Calculated properties

When LaYMgAg [No. 216] is calculated with r²SCAN, the mean Bader charge (La) is 0.99 e, the mean Bader charge (Y) is 1.27 e, the mean Bader charge (Mg) is -0.49 e and the mean Bader charge (Ag) is -1.77 e.

When amorphous Sn56Si23In21 oxide is calculated with r²SCAN+rVV10 (remark: a learned potential made the glass), the Cahill-Pohl minimum thermal conductivity at 300 K is 0.94 W/(m K), the Cahill-Pohl minimum thermal conductivity at high temperature is 1.1 W/(m K), the longitudinal speed of sound is 5.10 km/s and the transverse speed of sound is 2.67 km/s.

We ran r²SCAN with spin–orbit coupling on CrHfSnO6 [No. 163] and found that its magnetic anisotropy constant is -0.24 MJ/m³, its magnetic anisotropy energy is -0.15 meV per magnetic atom and its spin magnetisation is 0.23 T.

When holes in CuScAs2O7 [C2] is calculated with r²SCAN with spin–orbit coupling (remark: The undoped crystal's own electrons and holes change the coefficient by 10 μV/K or more up to 10¹⁹ per cm³ at 600 K and up to 10²⁰ at 900 K, and the second set's often at heavier doping and lower temperature too. Those values, of which some even have their sign reversed, hang on the gap, and on giving electrons and holes the same relaxation time. r2SCAN usually makes a gap too narrow. HSE06 gives these bands a gap of 2.11 eV; The holes are so heavy that they may hop rather than move in bands, which the calculation assumes), the Seebeck coefficient at 300 K (doping 1e+18 per cm³) is 760 μV/K, the Seebeck coefficient at 300 K (doping 1e+19 per cm³) is 562 μV/K, the Seebeck coefficient at 300 K (doping 1e+20 per cm³) is 364 μV/K and the Seebeck coefficient at 300 K (doping 1e+21 per cm³) is 167 μV/K.

When La2Pt4Sn3Sb [No. 115] is calculated with r²SCAN, the absorption of a small sphere in water (400 to 700 nm) is 20 μm²/μm³ and the absorption of a small sphere in water (700 to 1350 nm) is 7.1 μm²/μm³.

We ran r²SCAN+U+rVV10 on VSiF7 [No. 2] (remark: the magnetic order is undecided) and found that its largest atomic moment is 1.54 μB, its magnetisation is 0.18 T and its lead of parallel spins over the best other order is 0.0 meV per magnetic atom.

When Cu2HfIn [No. 225] is calculated with r²SCAN, the interband ε2 (0.5 eV) is 1.9, the interband ε2 (0.75 eV) is 5.5, the interband ε2 (1 eV) is 8.6, the interband ε2 (1.25 eV) is 12, the interband ε2 (1.5 eV) is 17 and the interband ε2 (2 eV) is 18.

We ran r²SCAN on TiTaMn [No. 74] and found that its resistivity times mean free path along worst axis is 23.6 ×10⁻¹⁶ Ω m² and its spin polarisation of current is 26 %.

We ran r²SCAN on W3Mo8 [No. 12] and found that its states at the Fermi level per eV per atom of its element (W 5d) is 0.37 and its states at the Fermi level per eV per atom of its element (Mo 4d) is 0.46.

When HfNb2Ga2 [No. 127] is calculated with r²SCAN, the colour CIELAB (L*) is 73, the colour CIELAB (a*) is 1, the colour CIELAB (b*) is 0.00 and the colour CIELAB (C*) is 1.

When Ag migration by the interstitial mechanism in La2O3 [P-3m1] (hexagonal, charge +1) is calculated with HSE06, the migration barrier (within the (0 0 1) plane) is 0.71 eV.

We ran r²SCAN+rVV10 on Hg(NH2)Cl [No. 51] and found that its rms displacement at 298 K (Hg, a) is 0.127 Å, its rms displacement at 298 K (Hg, b) is 0.155 Å, its rms displacement at 298 K (Hg, c) is 0.153 Å, its rms displacement at 298 K (N, a) is 0.146 Å, its rms displacement at 298 K (N, b) is 0.151 Å and its rms displacement at 298 K (N, c) is 0.143 Å.

When NaCSO3Cl3·H2O [No. 14] is calculated with r²SCAN+rVV10, the mean Bader charge (Na) is 0.90 e, the mean Bader charge (H) is 0.62 e, the mean Bader charge (C) is 0.29 e, the mean Bader charge (S) is 3.49 e, the mean Bader charge (Cl) is -0.15 e and the mean Bader charge (O) is -1.37 e.

We ran r²SCAN on M′-type NdTaO4 and found that its shear modulus is 72 GPa and its Young's modulus is 187 GPa.

When SiBr4 [No. 121] (at a pressure of 2 GPa) is calculated with PET-OMAD-S+D3(BJ) (machine-learned potential) (remark: without LO-TO splitting), the top optical phonon is 477 cm-1.

We ran HSE06 with spin–orbit coupling on electrons in the conduction band of BaLaAuSeS2 [No. 63] and found that its Seebeck coefficient at 900 K (doping 1e+18 per cm³) is -669 μV/K, its Seebeck coefficient at 900 K (doping 1e+19 per cm³) is -471 μV/K, its Seebeck coefficient at 900 K (doping 1e+20 per cm³) is -277 μV/K and its Seebeck coefficient at 900 K (doping 1e+21 per cm³) is -104 μV/K.

When Ba4RhSbO8 [No. 65] (absolute temperature 300 K) is calculated with r²SCAN, the frequency below which heat is carried in 100 nm grains (50%) is 64 cm-1 and the frequency below which heat is carried in 100 nm grains (90%) is 317 cm-1.

When SrMgSn [No. 186] is calculated with r²SCAN, the bulk modulus is 36 GPa.

When Mg2Pd4Sn3 [No. 12] is calculated with r²SCAN, the mean interband ε2 from 800 to 2500 nm is 31.

We ran r²SCAN on Ca4HfTa3N8 [No. 166] and found that its permittivity at 633 nm (ε1) is 3.4 and its permittivity at 633 nm (ε2) is 3.1.

When Gd_Ba in Ba2Si3O8 [No. 14] (Wyckoff position 4e at (0.08, 0.23, 0.11)) is calculated with r²SCAN with HSE06 band edges, the unpaired electrons outside 4f shells (charge +1) is 0.00, the unpaired electrons outside 4f shells (charge 0) is 1 and the unpaired electrons outside 4f shells (charge -1) is 0.00.

We ran HSE06 with spin–orbit coupling on electrons in the conduction band of Cs2PbCl6 [No. 225] and found that its Seebeck coefficient at 600 K (doping 1e+18 per cm³) is -490 μV/K, its Seebeck coefficient at 600 K (doping 1e+19 per cm³) is -295 μV/K and its Seebeck coefficient at 600 K (doping 1e+20 per cm³) is -123 μV/K.

We ran HSE06 on the F_O-N_O complex in cubic Sc2O3 [No. 206] and found that its transition level above valence band (0/-1) is 5.57 eV, its transition level below conduction band (0/-1) is 0.13 eV, its transition level above valence band (-1/-2) is 5.64 eV and its transition level below conduction band (-1/-2) is 0.06 eV.

When C8H11N5 [No. 2] is calculated with r²SCAN+rVV10, the calculated band gap is 3.39 eV.

When the Se 3d core level of Zn2TeSe [P-4m2] (reference: 2H-NbSe2, in space group 194) is calculated with r²SCAN, the binding energy from the valence band top is 53.79 eV, the binding energy shift is 0.69 eV, the initial state part of the shift is 0.02 eV and the screening part of the shift is 0.67 eV.

We ran r²SCAN on Ca2ZnAsP [No. 36] (absolute temperature 600 K) and found that its median speed (heat carriers along the best direction) is 2.2 km/s and its median lifetime (heat carriers along the best direction) is 3.5 ps.

We ran r²SCAN on K2Hg7 [P-3m1] and found that its interband ε2 (0.5 eV) is 49, its interband ε2 (0.75 eV) is 25, its interband ε2 (1 eV) is 17, its interband ε2 (1.25 eV) is 18, its interband ε2 (1.5 eV) is 11 and its interband ε2 (2 eV) is 12.

We ran r²SCAN+U on CaLaFeO4 [No. 107] and found that its electron mass (in the ab plane) is 19 m_e and its electron mass (along c) is 6.2 m_e.

When CsNaTiBr6 [No. 149] is calculated with r²SCAN+rVV10, the nearest neighbours (Ti–Br) is 2.52 Å, the nearest neighbours (Na–Br) is 2.89 Å and the nearest neighbours (Cs–Br) is 3.56 Å.

When cubic Nb(100)/tetragonal TeO2(101) is calculated with r²SCAN+rVV10 (remark: this method failed a lab check: work of separation), the work of separation is 4.20 J/m².

We ran r²SCAN on Ta3Mn2Rh [No. 123] and found that its wavelength (dip in reflectance) is 730 nm and its reflectance (dip in reflectance) is 53 %.

We ran r²SCAN on Eu3S4 [No. 220] and found that its net moment is 2.71 μB/atom.